## CaY2Be2P4ON10 [Pc]
DFT-r2SCAN results
total spin moment: 0.00 μB/formula unit

## HfTe₅ [Cmcm]
r²SCAN+rVV10 results
total magnetic moment per formula unit: 0.00 μ_B